Calculated properties

Compound & Symmetry & Theory & Result \\
\hline
Al₂SiSe & I4̄2d & SevenNet-l3i5 (machine-learned potential) & cell volume (16 atoms) 385.7 Å³ \\
MgCdHgTe₃ & Imm2 & PET-OMAD-S (machine-learned potential) & cell volume (12 atoms) 408.7 Å³ \\